Calculated properties

Within PET-OMat-S (machine-learned potential), tetragonal Ca2 F2 Fe1 O2 (I4/mmm, tetragonal) is found to have a unit cell volume (14 atoms) of 187.4 Å³.